Within DFT-r2SCAN, Ir-193 Mossbauer data on Ti4Mn3Ir (No. 47) is found to have an isomer shift against Ir metal (Ir) of 1.81 mm/s.

Ir-193 Mossbauer data on SrIrCuSi2 (No. 119) was studied in DFT-r2SCAN, where its isomer shift against Ir metal (Ir) equals 0.53 mm/s.

The 193Ir Mössbauer spectrum of BaIr2P2 (C2/c) was studied in DFT-r2SCAN, where its isomer shift against Ir metal (Ir) equals 0.11 mm/s.

Within DFT-r2SCAN, Ir-193 Mossbauer data on GeIrS (No. 14) is found to have an isomer shift against Ir metal (Ir) of -0.60 mm/s.

Ir-193 Mossbauer data on V2Rh3Ir3 (No. 187) was studied in DFT-r2SCAN, where its isomer shift against Ir metal (Ir) equals 0.95 mm/s.

Within DFT-r2SCAN, Ir-193 Mossbauer data on Ir2Te3 (No. 167) is found to have an isomer shift against Ir metal (Ir) of -0.56 mm/s.

Within DFT-r2SCAN, the 193Ir Mössbauer spectrum of NbV2Ir (P42/mmc) is found to have an isomer shift against Ir metal (Ir) of 2.09 mm/s.

Within DFT-r2SCAN, the 193Ir Mössbauer spectrum of GaIrS (Pmn21) is found to have an isomer shift against Ir metal (Ir) of -0.55 mm/s.

Ir-193 Mossbauer data on ZrIrB4 (No. 55) was studied in DFT-r2SCAN, where its isomer shift against Ir metal (Ir) equals -0.31 mm/s.

Within DFT-r2SCAN, the 193Ir Mössbauer spectrum of BaIrZn3 (Imma) is found to have an isomer shift against Ir metal (Ir) of 0.46 mm/s.

Within DFT-r2SCAN, Ir-193 Mossbauer data on DyIrSi3 (No. 107) is found to have an isomer shift against Ir metal (Ir) of 0.81 mm/s.

Ir-193 Mossbauer data on Ni3Ir2Ga3 (No. 65) was studied in DFT-r2SCAN, where its isomer shift against Ir metal (Ir) equals -0.54 mm/s.

Within DFT-r2SCAN, Ir-193 Mossbauer data on La2Rh3IrGe4 (No. 115) is found to have an isomer shift against Ir metal (Ir) of -0.28 mm/s.

Ir-193 Mossbauer data on Ti6IrAu (No. 200) was studied in DFT-r2SCAN, where its isomer shift against Ir metal (Ir) equals 1.85 mm/s.

Ir-193 Mossbauer data on SrMnIrO6 (No. 149) was studied in DFT-r2SCAN, where its isomer shift against Ir metal (Ir) equals 0.83 mm/s.

Within DFT-r2SCAN, Ir-193 Mossbauer data on Ti4NiIr (No. 123) is found to have an isomer shift against Ir metal (Ir) of 1.43 mm/s.

Within DFT-r2SCAN, Ir-193 Mossbauer data on Y2Ir2Sn (No. 71) is found to have an isomer shift against Ir metal (Ir) of 1.10 mm/s.

Within DFT-r2SCAN, Ir-193 Mossbauer data on CaMgIrGe2 (No. 119) is found to have an isomer shift against Ir metal (Ir) of -0.31 mm/s.

Ir-193 Mossbauer data on YZrIr4 (No. 216) was studied in DFT-r2SCAN, where its isomer shift against Ir metal (Ir) equals 1.00 mm/s.

The 193Ir Mössbauer spectrum of CrMnIrGe (F-43m) was studied in DFT-r2SCAN, where its isomer shift against Ir metal (Ir) equals -0.35 mm/s and its quadrupole splitting (Ir) equals 0.00 mm/s.

The 193Ir Mössbauer spectrum of CaIrPd (Imma) was studied in DFT-r2SCAN, where its isomer shift against Ir metal (Ir) equals 1.39 mm/s.

Within DFT-r2SCAN, the 193Ir Mössbauer spectrum of Sc2ZrIr (Cmcm) is found to have an isomer shift against Ir metal (Ir) of 2.64 mm/s.

Within r²SCAN+rVV10, Ir-193 Mossbauer data on Ba2IrNSe (No. 123) is found to have an isomer shift against Ir metal (Ir) of 2.09 mm/s.

Ir-193 Mossbauer data on SrIr2PdGa4 (No. 166) was studied in DFT-r2SCAN, where its isomer shift against Ir metal (Ir) equals 0.02 mm/s.

Ir-193 Mossbauer data on RhIrO4 (No. 109) was studied in DFT-r2SCAN, where its isomer shift against Ir metal (Ir) equals -0.56 mm/s.

Within DFT-r2SCAN, the 193Ir Mössbauer spectrum of Lu5Ir2 (C2/c) is found to have an isomer shift against Ir metal (Ir) of 2.75 mm/s.

Within DFT-r2SCAN, the 193Ir Mössbauer spectrum of Y2Ir2Al (C2/c) is found to have an isomer shift against Ir metal (Ir) of 1.57 mm/s.